Crystal; Symmetry; Method; Valence spin splitting [meV]; Valence spin splitting coefficient α [eV Å]; Conduction spin splitting [meV]; Conduction spin splitting coefficient α [eV Å]
BaMgSbF7; P2_1/c; r2SCAN + SOC; 0.00; 0.00; 0.00; 0.00
C7H9NOS; P2_1/c; r2SCAN + SOC; 0.00; 0.00; 0.00; 0.00